DFT results

R-niobium(V) oxide (#12) was studied in Boltzmann equation in r2SCAN, where its share of the lattice thermal conductivity that is tunnelling between modes in r2SCAN at 300 K equals 4.00 %, its ratio of the best direction's lattice thermal conductivity to the worst's at 300 K by the Boltzmann equation in r2SCAN equals 1.52, its lattice thermal conductivity in its worst direction at 300 K by the Boltzmann equation in r2SCAN equals 6.99 W/(m K), its mean width of the phonons, as a share of their frequency, in r2SCAN at 300 K equals 2.6 % and its mean lattice thermal conductivity at 300 K by the Boltzmann equation in r2SCAN equals 9.37 W/(m K). Experiment gives Nb2O5 (amorphous) a thermal conductivity of 1 W/(m K) (film, 298 K, before heating, picosecond thermoreflectance).
Cs3SrBiZrTe3 (#2) was studied in Boltzmann equation in r2SCAN, where its share of the lattice thermal conductivity that is tunnelling between modes in r2SCAN at 300 K equals 35 %, its ratio of the best direction's lattice thermal conductivity to the worst's at 300 K by the Boltzmann equation in r2SCAN equals 1.09, its lattice thermal conductivity in its worst direction at 300 K by the Boltzmann equation in r2SCAN equals 0.27 W/(m K), its mean width of the phonons, as a share of their frequency, in r2SCAN at 300 K equals 5.6 % and its mean lattice thermal conductivity at 300 K by the Boltzmann equation in r2SCAN equals 0.28 W/(m K).